compound  space group  system  method  result
YH3  P-3c1  -  DFT-r2SCAN  stiffness matrix element C11 191 GPa; stiffness matrix element C12 54.0 GPa; stiffness matrix element C13 19.9 GPa; stiffness matrix element C33 174 GPa; stiffness matrix element C44 40.3 GPa; stiffness matrix element C14 -1.5 GPa
RbLiGa2S4  I-4  +3% (100) biaxial strain, out-of-plane dimension fixed  PET-OMAD-S (machine-learned potential)  strain energy per atom 8.807 meV per atom; mean in-plane stress σ∥ (positive = tensile) 1.886 GPa